Computed values

We ran DFT (r2SCAN) on Ca2ZrRh4As3 (P-4m2) and found that its plasma frequency ω$_p$ is 2.61 eV, its root mean square (RMS) electron velocity on the Fermi surface is 3.39 ×10⁵ m/s, its ρλ is 25.3 ×10⁻¹⁶ Ω m², its minimum plasma energy ħω_p is 2.32 eV, its largest intraband plasma frequency is 2.74 eV and its resistivity scaling figure of merit ρλ for the best axis is 23.3 ×10⁻¹⁶ Ω m².

When Ta$_5$Ga$_2$Si (I4/mcm, No. 140) is calculated with DFT (r2SCAN), the plasma frequency ω$_p$ is 3.24 eV, the root mean square (RMS) electron velocity on the Fermi surface is 4.10 ×10⁵ m/s, the ρλ is 20.5 ×10⁻¹⁶ Ω m², the minimum plasma energy ħω_p is 3.21 eV, the largest intraband plasma frequency is 3.29 eV and the resistivity scaling figure of merit ρλ for the best axis is 19.8 ×10⁻¹⁶ Ω m².

We ran DFT (r2SCAN) on Y$_2$Cu$_3$ZnGe$_4$ (P$\bar{4}$m2, No. 115) and found that its plasma frequency ω$_p$ is 4.24 eV, its root mean square (RMS) electron velocity on the Fermi surface is 7.30 ×10⁵ m/s, its ρλ is 21.9 ×10⁻¹⁶ Ω m², its minimum plasma energy ħω_p is 2.39 eV, its largest intraband plasma frequency is 4.91 eV and its resistivity scaling figure of merit ρλ for the best axis is 17.3 ×10⁻¹⁶ Ω m².

We ran DFT (r2SCAN) on TaPd2Cu (I4/mmm) and found that its plasma frequency ω$_p$ is 2.89 eV, its root mean square (RMS) electron velocity on the Fermi surface is 3.25 ×10⁵ m/s, its ρλ is 23.1 ×10⁻¹⁶ Ω m², its minimum plasma energy ħω_p is 2.32 eV, its largest intraband plasma frequency is 3.13 eV and its resistivity scaling figure of merit ρλ for the best axis is 21.8 ×10⁻¹⁶ Ω m².